DFT results

Formula, Space group, Case, Theory, Remark, ω_max(Γ) [cm-1]
NbP2Si2Zr, P4mm, -, GGA-PBEsol, without LO-TO splitting, 428
CsK3AuCl3, Pm-3m, +1.5% biaxial strain in the (111) plane, r²SCAN, without LO-TO splitting, 158